At the MPB, on r²SCAN with the gap of HSE06 level, AlS (aluminum monosulfide) in R3m, no. 160 shows a shortest wavelength at which a waveguide's dispersion is anomalous of 774 nm.